Computed values

Calculations on Ga4 P1 Sb3 (Cm, No. 8) with CHGNet 0.3.0 (machine-learned potential) yield a lowest optical phonon at the zone centre (negative if imaginary) of 37.07 cm⁻¹.
Calculations on Au1 Bi1 K1 Rb1 (P2₁/m, No. 11) with r2SCAN yield a lowest optical phonon at the zone centre (negative if imaginary) of 29.41 cm⁻¹.
Calculations on O2 Sc2 Se1 (P-3m1, No. 164) (-3% uniaxial strain along [0001]) with rVV10 yield a lowest optical phonon at the zone centre (negative if imaginary) of 153.2 cm⁻¹.
Calculations on Hg1 K1 P1 Sr1 (F-43m, No. 216) with PET-MAD-S 1.6 (machine-learned potential) yield a lowest optical phonon at the zone centre (negative if imaginary) of 67.16 cm⁻¹.
With vdW-DF3-opt1, we obtain for kesterite-type Cu₂ZnSnSe₄ (+1% biaxial strain in the (100) plane) a lowest optical phonon at the zone centre (negative if imaginary) of 56.71 cm⁻¹.